Computed values

Formula & Space group & Case & Method & Remark & Result \\
\hline
silver arsenide (AgAs₁₅) & P1̄, #2 & - & r2SCAN+rVV10 shifted to the HSE06 gap & - & calculated onset above band gap 0.38 eV; onset of direct absorption at 10 per μm 1.77 eV; direct absorption at 589 nm 23 per μm; efficiency of an ideal solar cell 0.5 μm thick by direct absorption 21.5 % \\
Mg₄SnS₄Te & R3m, #160 & - & AM05 & - & volume 20.7 Å³/atom \\
YScS3 & Pnma & at 600 K & r2SCAN & - & median speed (heat carriers along the best direction) 2.0 km/s; median lifetime (heat carriers along the best direction) 1.2 ps \\
Ga₄B₆O₁₅ & R3, #146 & - & r2SCAN & - & mean Bader charge (Ga) 2.07 e; mean Bader charge (B) 2.43 e; mean Bader charge (O) -1.53 e \\
magnesium tin silicide (Mg₆Sn₂Si) & Immm, #71 & hole carriers & r2SCAN + spin-orbit coupling & The undoped crystal's own electrons and holes change the coefficient by 10 μV/K or more up to 10¹⁸ per cm³ at 300 K, up to 10¹⁹ at 600 K and up to 10²⁰ at 900 K, and the second set's often at heavier doping and lower temperature too. Those values, of which some even have their sign reversed, hang on the gap, and on giving electrons and holes the same relaxation time. r2SCAN usually makes a gap too narrow. HSE06 gives these bands a gap of 0.26 eV & Seebeck coefficient at 600 K (doping 1e+18 per cm³) -86 μV/K; Seebeck coefficient at 600 K (doping 1e+19 per cm³) 136 μV/K; Seebeck coefficient at 600 K (doping 1e+20 per cm³) 188 μV/K; Seebeck coefficient at 600 K (doping 1e+21 per cm³) 69 μV/K \\
Au2Sb3Xe2F19 & P-1 & - & r2SCAN+rVV10 & - & formation energy -1.97 eV/atom \\
Tl5NpS4 & C2/m & - & r2SCAN+rVV10 & - & plasma frequency 1.23 eV; rms Fermi velocity 2.93 ×10⁵ m/s; resistivity times mean free path 103 ×10⁻¹⁶ Ω m²; lowest plasma frequency 0.54 eV; highest plasma frequency 1.68 eV; resistivity times mean free path along best axis 52.5 ×10⁻¹⁶ Ω m² \\
Co₄Pd intermetallic & R3̄m, #166 & (101̄1) surface plane, slab thickness = 4.4 Å & optB88-vdW & doubtful: it includes the strain energy of another functional's geometry & surface energy 2.54 J/m2 \\
Au₃Cu₇ intermetallic & C2/m, #12 & - & HISS & - & volume 13.7 Å³/atom \\
rubidium scandium protactinium telluride (Rb₃Sc₃PaTe₈) & R3̄m, #166 & - & r2SCAN+rVV10 & - & energy above hull 2 meV/atom; cohesive energy 4.19 eV/atom; density 5.03 g/cm³; formation energy with spin-orbit coupling -1.383 eV/atom \\
Ca3SeS2 & P-3m1 & F on Se's site & HSE06 & - & transition level above valence band (+1/0) 3.06 eV; transition level below conduction band (+1/0) 0.05 eV \\
CaIr₃Ga₂ intermetallic & P6/mmm, #191 & - & r2SCAN & - & permittivity at 633 nm (ε1) -15; permittivity at 633 nm (ε2) 13 \\